{"compound": "PdAs2 (palladium diarsenide)", "space_group": "#15", "system": "at T = 600 K", "method": "r²SCAN", "median speed (heat carriers along the worst direction) [km/s]": 1.5, "median lifetime (heat carriers along the worst direction) [ps]": 48}
{"compound": "CrS2 (chromium disulfide)", "space_group": "#160", "system": "at T = 300 K", "method": "r²SCAN+rVV10", "median speed (heat carriers along the worst direction) [km/s]": 1.4, "median lifetime (heat carriers along the worst direction) [ps]": 63}
{"compound": "SrPtB2O6", "space_group": "#148", "system": "at T = 600 K", "method": "r²SCAN", "median speed (heat carriers along the worst direction) [km/s]": 2.0, "median lifetime (heat carriers along the worst direction) [ps]": 9.5}
{"compound": "TlKO", "space_group": "#12", "system": "at T = 300 K", "method": "r²SCAN+rVV10", "median speed (heat carriers along the worst direction) [km/s]": 1.1, "median lifetime (heat carriers along the worst direction) [ps]": 39}
{"compound": "AlAuSe2", "space_group": "#84", "system": "at T = 300 K", "method": "r²SCAN+rVV10", "median speed (heat carriers along the worst direction) [km/s]": 0.79, "median lifetime (heat carriers along the worst direction) [ps]": 16}
{"compound": "Fe2Nd2O3Se2", "space_group": "#139", "system": "at T = 600 K", "method": "r²SCAN", "median speed (heat carriers along the best direction) [km/s]": 2.0, "median lifetime (heat carriers along the best direction) [ps]": 1.5}
{"compound": "MoCaN3", "space_group": "#12", "system": "at T = 300 K", "method": "r²SCAN", "median speed (heat carriers along the worst direction) [km/s]": 2.3, "median lifetime (heat carriers along the worst direction) [ps]": 8.6}
{"compound": "CuSeO3 (copper(II) selenite)", "space_group": "#14", "system": "at T = 300 K", "method": "r²SCAN+rVV10", "median speed (heat carriers along the worst direction) [km/s]": 1.4, "median lifetime (heat carriers along the worst direction) [ps]": 16}
{"compound": "CuKTe", "space_group": "#194", "system": "at T = 300 K", "method": "r²SCAN+rVV10", "median speed (heat carriers along the worst direction) [km/s]": 1.5, "median lifetime (heat carriers along the worst direction) [ps]": 13}
{"compound": "tetragonal stannous oxide", "system": "at T = 300 K", "method": "r²SCAN+rVV10", "median speed (heat carriers along the best direction) [km/s]": 2.1, "median lifetime (heat carriers along the best direction) [ps]": 11}
{"compound": "omega-phase titanium", "system": "at T = 600 K", "method": "r²SCAN", "median speed (heat carriers along the worst direction) [km/s]": 2.2, "median lifetime (heat carriers along the worst direction) [ps]": 3.3}
{"compound": "Co(SO4)2", "space_group": "C2/m", "system": "at 300 K", "method": "r²SCAN+U+rVV10", "median speed (heat carriers) [km/s]": 3.2}
{"compound": "BaB2Se6", "space_group": "#64", "system": "at T = 300 K", "method": "r²SCAN", "median speed (heat carriers along the worst direction) [km/s]": 0.87, "median lifetime (heat carriers along the worst direction) [ps]": 3.8}
{"compound": "CuMg(SeO3)2", "space_group": "C2/m", "system": "at 600 K", "method": "r²SCAN", "median speed (heat carriers along the worst direction) [km/s]": 1.4, "median lifetime (heat carriers along the worst direction) [ps]": 6.3}
{"compound": "La2CN3Cl", "space_group": "#65", "system": "at T = 300 K", "method": "r²SCAN", "median speed (heat carriers along the best direction) [km/s]": 1.8, "median lifetime (heat carriers along the best direction) [ps]": 5.6}
{"compound": "Ag2K2GeS4", "space_group": "#70", "system": "at T = 300 K", "method": "r²SCAN", "median speed (heat carriers along the worst direction) [km/s]": 0.89, "median lifetime (heat carriers along the worst direction) [ps]": 3.9}